GFN1-xTB (tight binding) predicts that Ga6NP4As (P3m1) has a lowest ω$_{opt}$(Γ) (< 0 if imaginary) of 37.38 cm^-1.
r2SCAN+U predicts that Ba$_2$SnVO$_6$ (I4/mmm) has an AFM ordering temperature (T$_N$) of 4.4 K, a mean-field ordering temperature of 11 K, a paramagnetic Curie–Weiss temperature of -11 K, a spin wave (SW) bandwidth W$_{SW}$ of 5.7 meV and a highest magnon speed of 3.5 km/s.
r2SCAN predicts that W$_5$Ag (Cmmm) (-1% (001) biaxial strain) has a lowest ω$_{opt}$(Γ) (< 0 if imaginary) of 69.00 cm^-1.
r2SCAN+rVV10 gives Rb$_3$NaTh$_2$S$_6$ (C2/m) (T = 300 K) a frequency ω at which the normalized cumulative κ$_L$ reaches 50% of 39 cm^-1 and a frequency ω at which the normalized cumulative κ$_L$ reaches 90% of 88 cm^-1.
r2SCAN predicts that Pb2PaVO6 (P21/c) has a mean atomic volume of 14.3 Å^3/atom.
r2SCAN gives Ti$_3$Ru$_4$Ga (R-3m) a principal component of the electric field gradient at the gallium site of -0.05 ×10²¹ V/m², an EFG asymmetry (Ga) of 0.00, a magnitude of e²qQ/h at the Ga site of 0.197 MHz and a position of the highest-frequency peak in the gallium NQR spectrum of 0.099 MHz.
r2SCAN gives Sr$_2$Mg$_2$HfScAu$_4$ (C222) a lowest ω$_{opt}$(Γ) (< 0 if imaginary) of 54.02 cm^-1.
r2SCAN gives LaFeGe$_2$ (Cmmm) a La 5d partial density of states at the Fermi level per eV per La atom of 0.47, a La 4f partial density of states at the Fermi level per eV per La atom of 0.093, a Fe 3d partial density of states at the Fermi level per eV per Fe atom of 0.96, a Ge 4s partial density of states at the Fermi level per eV per Ge atom of 0.033 and a Ge 4p partial density of states at the Fermi level per eV per Ge atom of 0.21.